CoCaLiH$_6$ (F$\bar{4}$3m) by r²SCAN -> cell volume V (36 atoms) 307.6 Å³, volume per atom 8.545 Å³
LiNaK$_2$SSe (Pmm2) by LDA -> volume of the conventional unit cell 140.9 Å³, number of atoms in the cell 6
In$_2$La$_2$ZnMg (Immm) by r²SCAN+SOC -> conventional cell volume 331.5 Å³, number of formula units Z 2
rubidium auride (Pm$\bar{3}$m) by PET-MAD-S 1.6 (machine-learned potential) -> volume of the conventional unit cell (Z = 1) 67.49 Å³